Calculated properties

r²SCAN+rVV10 predicts that C10H8Br2N2Pb in C2/c has an electron occupation of the 2p subshell per nitrogen atom of 3.5, a normalized first moment of the occupied N 2p projected density of states about the VBM of -4.68 eV, an electron occupation of the 1s subshell per hydrogen atom of 0.7, a normalized first moment of the occupied H 1s projected density of states about the VBM of -6.20 eV, an electron occupation of the 6s subshell per lead atom of 1.9 and a normalized first moment of the occupied Pb 6s projected density of states about the VBM of -5.94 eV.

r²SCAN gives the copper zinc titanium sulfide Cu2ZnTiS4 in I-42m, No. 121 an electron occupation of the 3d subshell per copper atom of 9.7, a normalized first moment of the occupied Cu 3d projected density of states about the VBM of -1.77 eV, an electron occupation of the 3d subshell per zinc atom of 10, a normalized first moment of the occupied Zn 3d projected density of states about the VBM of -7.06 eV, an electron occupation of the 3d subshell per titanium atom of 2.6 and a normalized first moment of the occupied Ti 3d projected density of states about the VBM of -2.71 eV.

r²SCAN+rVV10 predicts that C13H13Cl2NO in P21, No. 4 has an electron occupation of the 2p subshell per carbon atom of 2.8, a normalized first moment of the occupied C 2p projected density of states about the VBM of -4.74 eV, an electron occupation of the 1s subshell per hydrogen atom of 0.7, a normalized first moment of the occupied H 1s projected density of states about the VBM of -5.14 eV, an electron occupation of the 2p subshell per oxygen atom of 4.3 and a normalized first moment of the occupied O 2p projected density of states about the VBM of -3.87 eV.

r²SCAN+rVV10 predicts that Y6SnSb2 in P-62m has an electron occupation of the 5s subshell per antimony atom of 1.5, an antimony 5s band centre (filled states only, Fermi level at zero) of -9.88 eV, an electron occupation of the 5p subshell per antimony atom of 3.8 and an antimony 5p band centre (filled states only, Fermi level at zero) of -3.15 eV.

r²SCAN gives AgBiSF2 in Cmcm, No. 63 an electron occupation of the 3p subshell per sulfur atom of 4.7, a normalized first moment of the occupied S 3p projected density of states about the VBM of -2.34 eV, an electron occupation of the 2p subshell per fluorine atom of 5.6 and a normalized first moment of the occupied F 2p projected density of states about the VBM of -3.84 eV.

r²SCAN gives the barium copper tantalum sulfide Ba2CuTaS6 in P-3m1, No. 164 an electron occupation of the 5p subshell per barium atom of 6.0, a barium 5p band centre (filled states only, Fermi level at zero) of -12.71 eV, an electron occupation of the 3d subshell per copper atom of 9.4, a copper 3d band centre (filled states only, Fermi level at zero) of -3.51 eV, an electron occupation of the 5d subshell per tantalum atom of 3.6 and an electron occupation of the 3p subshell per sulfur atom of 4.9.

r²SCAN predicts that intermetallic BaCu3Ga2 in C2/m, No. 12 has an electron occupation of the 5p subshell per barium atom of 6.0, a barium 5p band centre (filled states only, Fermi level at zero) of -13.98 eV, an electron occupation of the 3d subshell per copper atom of 9.7, a copper 3d band centre (filled states only, Fermi level at zero) of -3.29 eV, an electron occupation of the 4s subshell per gallium atom of 1.5 and a gallium 4s band centre (filled states only, Fermi level at zero) of -6.32 eV.

r²SCAN+rVV10 gives K2Pb2US6 in C2/m an electron occupation of the 3p subshell per potassium atom of 6.0, a normalized first moment of the occupied K 3p projected density of states about the VBM of -13.08 eV, an electron occupation of the 6s subshell per lead atom of 1.9, a normalized first moment of the occupied Pb 6s projected density of states about the VBM of -6.25 eV, an electron occupation of the 6p subshell per lead atom of 1.5 and an electron occupation of the 6d subshell per uranium atom of 2.9.

r²SCAN gives intermetallic NbWPd in P4/nmm, No. 129 an electron occupation of the 4d subshell per niobium atom of 4.1, a niobium 4d band centre (filled states only, Fermi level at zero) of -2.87 eV, an electron occupation of the 5d subshell per tungsten atom of 4.9, a tungsten 5d band centre (filled states only, Fermi level at zero) of -2.80 eV, an electron occupation of the 4d subshell per palladium atom of 9.2 and a palladium 4d band centre (filled states only, Fermi level at zero) of -3.77 eV.

r²SCAN predicts that Ti2RuIr in P4/mmm has an electron occupation of the 3d subshell per titanium atom of 2.8, a titanium 3d band centre (filled states only, Fermi level at zero) of -3.25 eV, an electron occupation of the 4d subshell per ruthenium atom of 7.4, a ruthenium 4d band centre (filled states only, Fermi level at zero) of -3.44 eV, an electron occupation of the 5d subshell per iridium atom of 8.0 and an iridium 5d band centre (filled states only, Fermi level at zero) of -4.11 eV.

r²SCAN predicts that LaNi3PdGa in P2/m has an electron occupation of the 5d subshell per lanthanum atom of 2.3, a lanthanum 5d band centre (filled states only, Fermi level at zero) of -2.90 eV, an electron occupation of the 4f subshell per lanthanum atom of 0.2, a lanthanum 4f band centre (filled states only, Fermi level at zero) of -2.00 eV, an electron occupation of the 3d subshell per nickel atom of 8.9 and a nickel 3d band centre (filled states only, Fermi level at zero) of -1.76 eV.

r²SCAN gives LaZnGa4 in P6/mmm an electron occupation of the 4s subshell per gallium atom of 1.1, a gallium 4s band centre (filled states only, Fermi level at zero) of -6.29 eV, an electron occupation of the 4p subshell per gallium atom of 2.2 and a gallium 4p band centre (filled states only, Fermi level at zero) of -3.41 eV.

r²SCAN predicts that Al2SnO4F2 in Pnma has an electron occupation of the 3p subshell per aluminum atom of 0.6, a normalized first moment of the occupied Al 3p projected density of states about the VBM of -3.89 eV, an electron occupation of the 5s subshell per tin atom of 0.6, a normalized first moment of the occupied Sn 5s projected density of states about the VBM of -6.14 eV, an electron occupation of the 5p subshell per tin atom of 0.9 and a normalized first moment of the occupied Sn 5p projected density of states about the VBM of -3.42 eV.

r²SCAN gives Li3N-type Na3N an electron occupation of the 2p subshell per nitrogen atom of 4.6 and a nitrogen 2p band centre (filled states only, Fermi level at zero) of -0.55 eV.

r²SCAN+rVV10 gives KSr2YI8 in P2/m an electron occupation of the 3p subshell per potassium atom of 6.0, a normalized first moment of the occupied K 3p projected density of states about the VBM of -12.43 eV, an electron occupation of the 4d subshell per yttrium atom of 1.7, an electron occupation of the 5p subshell per iodine atom of 5.6 and a normalized first moment of the occupied I 5p projected density of states about the VBM of -1.17 eV.

r²SCAN predicts that Ra2Am(BO3)2 in C2/m, No. 12 has an electron occupation of the 6d subshell per americium atom of 0.9, an americium 6d band centre (filled states only, Fermi level at zero) of -6.63 eV, an electron occupation of the 5f subshell per americium atom of 6.9, an americium 5f band centre (filled states only, Fermi level at zero) of -0.32 eV, an electron occupation of the 2p subshell per boron atom of 1.0 and a boron 2p band centre (filled states only, Fermi level at zero) of -7.79 eV.

r²SCAN predicts that BaCe(AsO4)2 in P-3, No. 147 has an electron occupation of the 5p subshell per barium atom of 6.0, a normalized first moment of the occupied Ba 5p projected density of states about the VBM of -10.40 eV, an electron occupation of the 5d subshell per cerium atom of 1.4, a normalized first moment of the occupied Ce 5d projected density of states about the VBM of -3.31 eV, an electron occupation of the 4f subshell per cerium atom of 0.9 and a normalized first moment of the occupied Ce 4f projected density of states about the VBM of -1.67 eV.

r²SCAN predicts that Ca3MgRh8 in R3m has an electron occupation of the 4d subshell per rhodium atom of 8.4 and a rhodium 4d band centre (filled states only, Fermi level at zero) of -2.24 eV.

r²SCAN predicts that intermetallic Hf2IrZn in P21/m, No. 11 has an electron occupation of the 5d subshell per hafnium atom of 3.2, a hafnium 5d band centre (filled states only, Fermi level at zero) of -2.50 eV, an electron occupation of the 5d subshell per iridium atom of 7.9, an iridium 5d band centre (filled states only, Fermi level at zero) of -3.38 eV, an electron occupation of the 3d subshell per zinc atom of 9.9 and a zinc 3d band centre (filled states only, Fermi level at zero) of -7.48 eV.

r²SCAN predicts that ScZrAs in P4/nmm has an electron occupation of the 3d subshell per scandium atom of 1.9, a scandium 3d band centre (filled states only, Fermi level at zero) of -1.83 eV, an electron occupation of the 4d subshell per zirconium atom of 3.3, a zirconium 4d band centre (filled states only, Fermi level at zero) of -1.90 eV, an electron occupation of the 4s subshell per arsenic atom of 1.5 and an arsenic 4s band centre (filled states only, Fermi level at zero) of -11.69 eV.

r²SCAN+rVV10 predicts that C18H30CdN4O6S2 in P-1 has an electron occupation of the 2p subshell per nitrogen atom of 3.8, a normalized first moment of the occupied N 2p projected density of states about the VBM of -4.71 eV, an electron occupation of the 1s subshell per hydrogen atom of 0.7, a normalized first moment of the occupied H 1s projected density of states about the VBM of -5.56 eV, an electron occupation of the 4d subshell per cadmium atom of 10 and a normalized first moment of the occupied Cd 4d projected density of states about the VBM of -6.42 eV.

r²SCAN predicts that intermetallic Pt3In8Ga in Pm-3m, No. 221 has an electron occupation of the 5d subshell per platinum atom of 9.0, a platinum 5d band centre (filled states only, Fermi level at zero) of -3.57 eV, an electron occupation of the 5s subshell per indium atom of 1.1, an indium 5s band centre (filled states only, Fermi level at zero) of -5.80 eV, an electron occupation of the 5p subshell per indium atom of 1.9 and an indium 5p band centre (filled states only, Fermi level at zero) of -3.66 eV.

r²SCAN+rVV10 gives C16H15ClN2O6 in P-1, No. 2 an electron occupation of the 2p subshell per carbon atom of 2.7, a normalized first moment of the occupied C 2p projected density of states about the VBM of -5.11 eV, an electron occupation of the 1s subshell per hydrogen atom of 0.7, a normalized first moment of the occupied H 1s projected density of states about the VBM of -5.95 eV, an electron occupation of the 2p subshell per oxygen atom of 4.5 and a normalized first moment of the occupied O 2p projected density of states about the VBM of -4.07 eV.

r²SCAN+rVV10 predicts that the lanthanum ruthenium telluride La3RuTe in Pnma, No. 62 has an electron occupation of the 5d subshell per lanthanum atom of 2.2, a lanthanum 5d band centre (filled states only, Fermi level at zero) of -2.08 eV, an electron occupation of the 4f subshell per lanthanum atom of 0.2, a lanthanum 4f band centre (filled states only, Fermi level at zero) of -1.93 eV, an electron occupation of the 4d subshell per ruthenium atom of 7.3 and a ruthenium 4d band centre (filled states only, Fermi level at zero) of -2.29 eV.

r²SCAN predicts that Zr3O in R-3c has an electron occupation of the 4d subshell per zirconium atom of 2.9, a zirconium 4d band centre (filled states only, Fermi level at zero) of -1.66 eV, an electron occupation of the 2p subshell per oxygen atom of 4.8 and an oxygen 2p band centre (filled states only, Fermi level at zero) of -7.05 eV.

r²SCAN gives La2AgIn7 in P4mm an electron occupation of the 5s subshell per indium atom of 1.1, an indium 5s band centre (filled states only, Fermi level at zero) of -6.09 eV, an electron occupation of the 5p subshell per indium atom of 2.1 and an indium 5p band centre (filled states only, Fermi level at zero) of -3.30 eV.

r²SCAN predicts that the lanthanum zinc silicide La4ZnSi3 in Pmm2, No. 25 has an electron occupation of the 5d subshell per lanthanum atom of 2.3, a lanthanum 5d band centre (filled states only, Fermi level at zero) of -1.70 eV, an electron occupation of the 4f subshell per lanthanum atom of 0.1, a lanthanum 4f band centre (filled states only, Fermi level at zero) of -1.41 eV, an electron occupation of the 3d subshell per zinc atom of 9.9 and a zinc 3d band centre (filled states only, Fermi level at zero) of -7.17 eV.

r²SCAN predicts that intermetallic Y2Pt3ZnAl4 in P-4m2, No. 115 has an electron occupation of the 4d subshell per yttrium atom of 2.0, an yttrium 4d band centre (filled states only, Fermi level at zero) of -2.44 eV, an electron occupation of the 5d subshell per platinum atom of 9.1, a platinum 5d band centre (filled states only, Fermi level at zero) of -3.92 eV, an electron occupation of the 3d subshell per zinc atom of 9.9 and a zinc 3d band centre (filled states only, Fermi level at zero) of -7.66 eV.

r²SCAN+rVV10 predicts that C12H14N2O10U in P-1 has an electron occupation of the 5f subshell per uranium atom of 2.6, a normalized first moment of the occupied U 5f projected density of states about the VBM of -1.80 eV, an electron occupation of the 2p subshell per carbon atom of 2.6, a normalized first moment of the occupied C 2p projected density of states about the VBM of -4.52 eV, an electron occupation of the 2p subshell per oxygen atom of 4.7 and a normalized first moment of the occupied O 2p projected density of states about the VBM of -3.02 eV.

r²SCAN predicts that Ce2FeO2S2 in C2/m, No. 12 has an electron occupation of the 2p subshell per oxygen atom of 4.8, a normalized first moment of the occupied O 2p projected density of states about the VBM of -5.20 eV, an electron occupation of the 3p subshell per sulfur atom of 4.8 and a normalized first moment of the occupied S 3p projected density of states about the VBM of -3.56 eV.

r²SCAN predicts that EuPdAt4O12 in C2, No. 5 has an electron occupation of the 5d subshell per europium atom of 0.8, a europium 5d band centre (filled states only, Fermi level at zero) of -5.57 eV, an electron occupation of the 4f subshell per europium atom of 6.6, a europium 4f band centre (filled states only, Fermi level at zero) of -0.40 eV, an electron occupation of the 4d subshell per palladium atom of 8.5 and a palladium 4d band centre (filled states only, Fermi level at zero) of -3.40 eV.

r²SCAN+rVV10 predicts that the strontium zirconium antimonide SrZrSb2 in R3m, No. 160 has an electron occupation of the 4d subshell per zirconium atom of 2.9, a zirconium 4d band centre (filled states only, Fermi level at zero) of -2.41 eV, an electron occupation of the 5s subshell per antimony atom of 1.7, an antimony 5s band centre (filled states only, Fermi level at zero) of -9.17 eV, an electron occupation of the 5p subshell per antimony atom of 4.1 and an antimony 5p band centre (filled states only, Fermi level at zero) of -2.35 eV.